DFT results

FePd3 (space group P-3m1, #164); r²SCAN; volume of the unit cell: 172.9 Å³; number of atoms in the cell: 12; volume per atom: 14.41 Å³
Ga6AsP4Sb (space group P1, #1); HSE; unit-cell volume: 266.1 Å³; number of atoms in the cell: 12; volume per atom: 22.17 Å³
CuVO3 (space group R-3c); r²SCAN; unit cell volume (hexagonal axes): 286.5 Å³; number of atoms in the cell: 30; volume per atom: 9.550 Å³
Ta2Ti2C3 (space group R3m); GGA-PBEsol; volume of the unit cell (hexagonal axes, 21 atoms): 245.8 Å³
HfWCSi (space group R3m, #160); MACE-MPA-0 (machine-learned potential); cell volume (hexagonal axes): 168.5 Å³; number of atoms in the cell: 12
BaSnWO6 (space group P312, #149); LDA; cell volume: 137.4 Å³; number of atoms in the cell: 9; volume per atom: 15.27 Å³
Ir2Pt (space group I4/mmm, #139); optB88-vdW; unit cell volume (Z = 2): 90.23 Å³
VPtNi (space group Pmmm, #47); GGA-PBEsol; cell volume (Z = 2): 76.02 Å³